When S_Cd in tetragonal Cd₅OS₄ (I-4m2, tetragonal) (site 4e at 0 0 0.22, in the growth that favours it most) is calculated with r²SCAN with HSE06 band edges (remark: further charges may be stable), the defect formation energy E^f for a mid-gap Fermi level is 3.00 eV. We ran r²SCAN+rVV10 with HSE06 band edges on V_Ge in monoclinic GeS₃Sn (P2₁/c, monoclinic) (in the growth that favours it most) (remark: further charges may be stable) and found that its defect formation energy E^f for a mid-gap Fermi level is 0.97 eV. We ran r²SCAN+rVV10 with HSE06 band edges on Dy on Zn's site in Zn4TeSe3 (R3m) (site 3a at 0 0 0.75, in the growth that favours it most) and found that its defect formation energy E^f for a mid-gap Fermi level is 1.41 eV. When F on O's site in C6H3Cl2OTl (P21/c) (in equilibrium with the phases into which the crystal would decompose) is calculated with r²SCAN+rVV10 with HSE06 band edges, the defect formation energy E^f for a mid-gap Fermi level is 1.56 eV. When Mg on Al's site in SrAl4O7 (C2/c) (site 8f at 0.12 0.44 0.77, in the growth that favours it most) is calculated with r²SCAN with HSE06 band edges, the defect formation energy E^f for a mid-gap Fermi level is 0.68 eV. We ran r²SCAN+rVV10 with HSE06 band edges on V_Se in monoclinic S₃SeW₂ (Pm, monoclinic) (in the growth that favours it most) and found that its defect formation energy E^f for a mid-gap Fermi level is 1.81 eV. We ran r²SCAN with HSE06 band edges on Dy_Cd in wurtzite-stannite CdCu₂S₄Sn (in the growth that favours it most) and found that its defect formation energy E^f for a mid-gap Fermi level is 0.92 eV. When Mo_W in hexagonal MoSe₄W (P-6m2, hexagonal) (in the growth that favours it most) is calculated with r²SCAN+rVV10 with HSE06 band edges, the defect formation energy E^f for a mid-gap Fermi level is -0.06 eV. We ran r²SCAN+rVV10 with HSE06 band edges on O_F in monoclinic C₁₅H₁₃F (Cc, monoclinic) (in equilibrium with the phases into which the crystal would decompose) (remark: further charges may be stable) and found that its defect formation energy E^f for a mid-gap Fermi level is 1.03 eV. We ran r²SCAN with HSE06 band edges on Li_Ca in orthorhombic Ca₄MgN₆Si₂ (Fddd, orthorhombic) (site 16g at 0.12 0.12 0.47, in the growth that favours it most) (remark: further charges may be stable) and found that its defect formation energy E^f for a mid-gap Fermi level is 0.82 eV. We ran r²SCAN with HSE06 band edges on Sbᵢ in monoclinic FO₂Sb (Cc, monoclinic) (in equilibrium with the phases into which the crystal would decompose) (remark: further charges may be stable) and found that its defect formation energy E^f for a mid-gap Fermi level is 2.02 eV. We ran r²SCAN+rVV10 with HSE06 band edges on Al vacancy in In3AlSb4 (P-43m) (in the growth that favours it most) and found that its defect formation energy E^f for a mid-gap Fermi level is 2.18 eV.